DFT results

r2SCAN+rVV10 run on CsCrP2Se6S [No. 5] finished: volume of the conventional unit cell = 610.3 Å³, number of formula units Z = 2, volume per atom = 27.74 Å³
r2SCAN run on Hg3Ga2S6 [P21] finished: volume of the conventional unit cell = 530.0 Å³, number of atoms in the cell = 22
SevenNet-l3i5 (machine-learned potential) run on SrZn2Pd3 [P6/mmm] finished: volume of the conventional unit cell (6 atoms) = 113.1 Å³
WC run on MgCdS2 [No. 166] finished: volume of the conventional unit cell (hexagonal axes) = 223.6 Å³, number of formula units Z = 3
r2SCAN run on CsGeP [No. 156] finished: volume of the conventional unit cell (Z = 1) = 87.30 Å³
HSE06+D3 run on C18H12ClN3O3 [No. 2] finished: volume of the conventional unit cell (Z = 2) = 758.7 Å³, volume per atom = 10.25 Å³
SevenNet-l3i5 (machine-learned potential) run on HfNbNO3 [No. 4] finished: volume of the conventional unit cell = 138.3 Å³, number of atoms in the cell = 12
r2SCAN run on Fe5Co4 [No. 139] finished: volume of the conventional unit cell (Z = 2) = 205.2 Å³, volume per atom = 11.40 Å³
EAM (force field) run on TiTaAl6 [No. 123] finished: volume of the conventional unit cell (8 atoms) = 134.3 Å³, volume per atom = 16.79 Å³
r2SCAN+rVV10 run on Sn5SiO4(PO4)2 [No. 45] finished: volume of the conventional unit cell = 1285 Å³, number of formula units Z = 4, volume per atom = 16.06 Å³
PET-MAD-S 1.6 (machine-learned potential) run on Sc2GaP [No. 166] finished: volume of the conventional unit cell (hexagonal axes, 12 atoms) = 244.7 Å³
PBE run on ZrTiMn [No. 74] finished: volume of the conventional unit cell = 197.5 Å³, number of formula units Z = 4, volume per atom = 16.46 Å³
PBEsol run on Rb4OBr2 [No. 139] finished: volume of the conventional unit cell (14 atoms) = 498.3 Å³
r2SCAN+rVV10 run on WRe2Te4 [No. 2] finished: volume of the conventional unit cell = 352.8 Å³, number of atoms in the cell = 14
HSEsol run on Cs2RbI3 [No. 71] finished: volume of the conventional unit cell = 645.1 Å³, number of atoms in the cell = 12, volume per atom = 53.76 Å³
MS1 run on Cs2TaBiO6 [Fm-3m] finished: volume of the conventional unit cell = 612.3 Å³, number of atoms in the cell = 40, volume per atom = 15.31 Å³
PET-OMAD-S (machine-learned potential) run on RuSi [R-3m] finished: volume of the conventional unit cell (hexagonal axes) = 73.83 Å³, number of formula units Z = 3, volume per atom = 12.30 Å³
r2SCAN run on Ba2Sb2Te5 [C2221] finished: volume of the conventional unit cell (36 atoms) = 1503 Å³, volume per atom = 41.74 Å³
PET-OMat-S (machine-learned potential) run on Ce6CoSn2 [No. 189] finished: volume of the conventional unit cell (9 atoms) = 239.2 Å³
r2SCAN run on Ta2Nb4Si3C3 [No. 15] finished: volume of the conventional unit cell = 664.8 Å³, number of formula units Z = 4, volume per atom = 13.85 Å³
r2SCAN run on CdHF [No. 216] finished: volume of the conventional unit cell (12 atoms) = 148.5 Å³
MACE-MPA-0 (machine-learned potential) run on In2O3 [No. 12] finished: volume of the conventional unit cell (Z = 4) = 274.6 Å³, volume per atom = 13.73 Å³
r2SCAN run on Cr3Si-type Ti3Hg finished: volume of the conventional unit cell = 138.1 Å³, number of formula units Z = 2
r2SCAN+rVV10 run on Cs2Li2PuS4 [No. 12] finished: volume of the conventional unit cell (18 atoms) = 462.6 Å³